First-principles data

## amorphous ITZO (In:Sn:Zn = 70:18:12)
r2SCAN with HSE06's shift results
remark: a learned potential made the glass
refractive index at a wavelength of 633 nm: 2.143

## amorphous Zn35In22Si22Sn21 oxide
r2SCAN with HSE06's shift results
remark: a learned potential made the glass
refractive index at a wavelength of 633 nm: 1.924

## amorphous Si$_{0.167}$B$_{0.833}$:H (28 at.% H, 1.875 g/cc)
r2SCAN with HSE06's shift results
remark: a learned potential made the glass; this method failed a lab check: refractive index
refractive index at a wavelength of 633 nm: 2.799

## amorphous Si59H32N9 at 2.355 g/cm³
r2SCAN with HSE06's shift results
remark: a learned potential made the glass; this method failed a lab check: refractive index
refractive index at a wavelength of 633 nm: 3.577